Simulation summary

## wolframite InTaO4 in P2/c
r2SCAN results
unit cell volume: 145.9 Å³
number of atoms in the cell: 12
volume per atom: 12.16 Å³

## V$_{3}$O$_{5}$ in P$\bar{1}$
r²SCAN+U results
unit cell volume (Z = 2): 164.8 Å³
volume per atom: 10.30 Å³

## HfSn$_{2}$S$_{2}$Se$_{4}$ in P3m1
LDA results
unit cell volume (Z = 1): 211.3 Å³

## Rh$_{2}$CuAl in Fm$\bar{3}$m
OFR2 results
unit cell volume: 205.7 Å³
number of formula units Z: 4
volume per atom: 12.86 Å³

## PbSnSTe in Pmm2
MACE-MPA-0 (machine-learned potential) results
unit cell volume (Z = 1): 127.1 Å³
volume per atom: 31.78 Å³

## KHgNO$_{3}$Cl$_{2}$ in P6$_{3}$/mmc
SG4 results
remark: doubtful: it relaxed to a cell whose proportions differ from the given one's by over 8%
unit cell volume: 340.0 Å³
number of formula units Z: 2

## BaSrAuO$_{2}$I in C2/m
MACE-MPA-0 (machine-learned potential) results
unit cell volume: 664.7 Å³
number of formula units Z: 4

## AgCuIn4 in I422
LDA results
unit cell volume (12 atoms): 235.6 Å³

## RuCu$_{2}$Ti in F$\bar{4}$3m
r2SCAN results
unit cell volume: 211.0 Å³
number of atoms in the cell: 16

## KAgO in I4/mmm
HSE06 results
unit cell volume (24 atoms): 542.2 Å³

## antifluorite Na$_{2}$Se in Fm$\bar{3}$m
PBEsol results
unit cell volume (12 atoms): 311.5 Å³
volume per atom: 25.96 Å³

## ordered Sc$_{0.75}$In$_{0.25}$N in C2/m
r2SCAN results
unit cell volume (32 atoms): 374.5 Å³

## TiOsP in P$\bar{6}$2m
r2SCAN results
unit cell volume (9 atoms): 124.9 Å³

## TiTaC$_{2}$ in R$\bar{3}$m
MACE-MPA-0 (machine-learned potential) results
unit cell volume (hexagonal axes, 12 atoms): 128.0 Å³

## SrMgB2O5 in P21/c
r2SCAN results
unit cell volume (36 atoms): 405.0 Å³

## PtS in P4$_{2}$/mmc
HSE06+D3 results
unit cell volume: 71.96 Å³
number of atoms in the cell: 4
volume per atom: 17.99 Å³